First-principles data

| crystal | symmetry | theory | unit-cell volume [Å³] | number of atoms in the cell |
|---|---|---|---|---|
| CuIn | #221 | PET-MAD-S 1.6 (machine-learned potential) | 33.78 | 2 |